Computed values

ordered Hf₀.₅Ti₀.₅Si₂ in No. 38 by SevenNet-0 (machine-learned potential) => cell volume V 186.4 Å³, number of atoms in the cell 12
GaAlO3 in R3 by PBEsol => cell volume V (hexagonal axes) 288.9 Å³, number of formula units Z 6
HgIn₂PbBr₄ in No. 12 by r2SCAN => cell volume V 535.4 Å³, number of formula units Z 2
AuSrH₃ in No. 221 by PBEsol => cell volume V 59.77 Å³, number of formula units Z 1, volume per atom 11.95 Å³
TaNbN in No. 129 by PBEsol => cell volume V 77.08 Å³, number of formula units Z 2
Co₂Pt₂Ni₇ in No. 12 by PBEsol => cell volume V (Z = 2) 249.3 Å³
YV₄Fe₈ in No. 139 by r2SCAN => cell volume V 352.3 Å³, number of atoms in the cell 26
Pb₂TiZrO₆ in No. 123 by MACE-MPA-0 (machine-learned potential) => cell volume V 137.8 Å³, number of formula units Z 1, volume per atom 13.78 Å³
Hf₂GaSb₃ in No. 115 by r2SCAN => cell volume V (6 atoms) 132.7 Å³
GdCu₁₈In₉Ga₈O₃₆ in No. 1 by r2SCAN => cell volume V 900.0 Å³, number of atoms in the cell 72
Y₂Cu₃ZnGe₄ in No. 115 by r2SCAN => cell volume V (Z = 1) 170.8 Å³
Ge₂Bi₂S₅ in No. 8 by PBEsol => cell volume V (18 atoms) 430.3 Å³
AuCuInGaTe₄ in No. 82 by PBEsol => cell volume V (16 atoms) 472.1 Å³
LuNi₂Pb in No. 225 by r2SCAN => cell volume V 267.5 Å³, number of formula units Z 4, volume per atom 16.72 Å³
Rb3Co3F14 in P-1 by r2SCAN+U => cell volume V 305.0 Å³, number of formula units Z 1
C₁₄H₁₈Cu₂Cl₄N₂ in No. 12 by rVV10 => cell volume V (80 atoms) 859.2 Å³, volume per atom 10.74 Å³
Ga₂AlSb₃ in No. 186 by PBEsol => cell volume V (12 atoms) 344.7 Å³
KPS3 in Immm by PBEsol => cell volume V 507.4 Å³, number of formula units Z 4, volume per atom 25.37 Å³
Ruddlesden-Popper Sr₂HfO₄ in No. 139 by PET-OMat-S (machine-learned potential) => cell volume V 217.0 Å³, number of formula units Z 2
ZrRuN in P4/nmm by r2SCAN => cell volume V (6 atoms) 77.01 Å³
MoW₂ in No. 164 by PBEsol => cell volume V 46.73 Å³, number of atoms in the cell 3, volume per atom 15.58 Å³
Ga2O3 in P1 by r2SCAN => cell volume V 106.6 Å³, number of atoms in the cell 10
KSbP2S6 in P21 by r2SCAN+rVV10 => cell volume V (Z = 2) 488.2 Å³
LiScPt₂ in No. 225 by PBEsol => cell volume V (Z = 4) 242.7 Å³